Simulation summary

| crystal | symmetry | theory | remark | net moment per formula unit [μB] |
|---|---|---|---|---|
| PbCuSeF | P4/nmm, tetragonal | r2SCAN meta-GGA | - | 0.00 |
| Ba3BN2I3 | P2_1/m, monoclinic | r2SCAN+rVV10 | - | 0.00 |
| magnesium indium iron chloride MgInFeCl6 | P312, trigonal | r2SCAN meta-GGA | another spin order may be lower | 4.07 |
| silver manganese sulfide AgMn4S8 | F-43m, cubic | r2SCAN meta-GGA | - | 13.0 |
| ScSnSbO6 | P312, trigonal | r2SCAN meta-GGA | - | 0.00 |
| ScInO2 | R-3m | r2SCAN+rVV10 | - | 0.00 |
| intermetallic Mn4CoPt3 | Pmmm, orthorhombic | vdW-DF2 | another spin order may be lower | 17.35 |
| Ca8Pt | Fm-3m | r2SCAN meta-GGA | - | 0.00 |
| intermetallic TlBi | R-3m, rhombohedral | r2SCAN meta-GGA | - | 0.00 |
| Hg2BeI2Br4 | C222 | rev-vdW-DF2 | - | 0.00 |
| iron antimonide Fe2Sb3 | R-3c, rhombohedral | DFT (PBEsol) | other calculations of this phase find no net moment | 0.91 |
| intermetallic Ba4Sr3Ca2 | C2/m, monoclinic | r2SCAN meta-GGA | - | 0.07 |
| lanthanum uranium molybdenum oxide LaUMoO6 | P-31c, trigonal | r2SCAN+U | - | 0.00 |
| cesium lithium yttrium fluoride Cs2LiYF6 | Fm-3m, cubic | HSE06 hybrid DFT | - | 0.00 |
| CoAs2O6 | P-31m | r2SCAN+U | - | 0.00 |
| manganese nickel gallium nitride Mn2NiGaN | P4/mmm, tetragonal | rSCAN | other calculations of this phase find no net moment | 4.49 |
| intermetallic Mo3Ru | Pm-3n, cubic | r2SCAN meta-GGA | - | 0.00 |
| erbium tungsten oxide ErWO4 | Cmmm, orthorhombic | DFT (PBEsol) | doubtful; another spin order may be lower | 2.00 |
| intermetallic La5Sn4 | C2/m, monoclinic | r2SCAN meta-GGA | - | 0.37 |
| molybdenum aluminum germanide Mo3Al4Ge2 | C2, monoclinic | r2SCAN meta-GGA | - | 0.00 |
| scandium zirconium oxide Sc2Zr2O7 | C2/m, monoclinic | r2SCAN meta-GGA | - | 0.00 |
| cesium cobalt sulfide CsCoS2 | Immm, orthorhombic | DFT (PBEsol) | other calculations of this phase find no net moment | 0.57 |
| potassium nickel iridium sulfide KNi2Ir3S8 | C2/m, monoclinic | DFT-LDA | - | 0.00 |
| cesium lutetium sulfide CsLuS2 | R-3m, rhombohedral | r2SCAN meta-GGA | - | 0.00 |
| beryllium selenide Be8Se9 | C2/c, monoclinic | r2SCAN+rVV10 | - | 0.00 |
| O3-NaScO2 | - | r2SCAN+rVV10 | - | 0.00 |
| MnReO3F2 | Cmcm, orthorhombic | PBE+U | - | 0.00 |
| intermetallic Mg3Ir | P6_3/mmc, hexagonal | r2SCAN meta-GGA | - | 0.00 |
| Bi4Sc2In6Ga4O21 | Cm, monoclinic | r2SCAN meta-GGA | - | 0.00 |
| TiB | Pnma | r2SCAN meta-GGA | - | 0.00 |
| barium strontium yttrium oxide Ba2SrY4O9 | R3, rhombohedral | BEEF-vdW | - | 0.00 |
| BaZr(AsO4)2 | C2/m, monoclinic | r2SCAN+rVV10 | - | 0.00 |